[a learned potential, harmonic, on a structure that the potential relaxed and DFT didn't] NaKSe [No. 62], element: K: ratio of the lowest phonon gap's upper edge to its lower (1 if there is no gap) by a learned potential = 1, zero-point energy by a learned potential = 23.6 meV per atom, vibrational entropy at 298 K by a learned potential = 118.5 J/(mol K), mean frequency of K's vibrations by a learned potential = 111 cm⁻¹, root-mean-square displacement of K along one axis at 298 K by a learned potential = 0.147 Å
[a learned potential, harmonic, on a structure that the potential relaxed and DFT didn't] EuB2O3F2 [No. 157]: ratio of the lowest phonon gap's upper edge to its lower (1 if there is no gap) by a learned potential = 1.09, zero-point energy by a learned potential = 100.7 meV per atom, vibrational entropy at 298 K by a learned potential = 121.6 J/(mol K)
[PET-MAD, harmonic (on a structure that the potential relaxed and DFT didn't)] MgLiN [No. 131]: ratio of the lowest phonon gap's upper edge to its lower (1 if there is no gap) by a learned potential = 1, zero-point energy by a learned potential = 79.3 meV per atom, vibrational entropy at 298 K by a learned potential = 38.7 J/(mol K), harmonic heat capacity at 298 K by a learned potential = 52.5 J/(mol K)
[a learned potential, harmonic, on a structure that the potential relaxed and DFT didn't] HgTe2O5 [P21]: ratio of the lowest phonon gap's upper edge to its lower (1 if there is no gap) by a learned potential = 1.14, zero-point energy by a learned potential = 57.3 meV per atom, vibrational entropy at 298 K by a learned potential = 221.6 J/(mol K)